At the r²SCAN shifted to the HSE06 gap level, EuAl2Si2O8 (space group P-3c1, no. 165) shows a refractive index in the long-wavelength limit of 1.56, a high-frequency relative permittivity of 2.44, a refractive index n (λ = 589 nm) of 1.58, an optical anisotropy Δn in the long-wavelength limit of 0.005, a birefringence (λ = 589 nm) of 0.005 and an Abbe value of 56.
At the r2SCAN level, Zr2NiZn3 (space group P6_3/mmc, no. 194) shows a width of the energy range where the principal components of Re ε differ in sign of 0.00 eV and a mean imaginary part of the interband dielectric function from 800 to 2500 nm of 45.
According to r2SCAN, LuBi2O4Br (space group P4/mmm) (at 300 K) has a single-grain lattice thermal conductivity κl (a axis, 100 nm grain) of 6.2 W/(m K), a κL ∥ b (within one 100 nm grain) of 6.2 W/(m K) and a κL along c in a single 100 nm grain of 0.82 W/(m K).
According to r2SCAN, NiV2S4 (space group C2/m, no. 12) has a V–S nearest-neighbor distance of 2.34 Å and a Ni–S nearest-neighbor distance of 2.38 Å.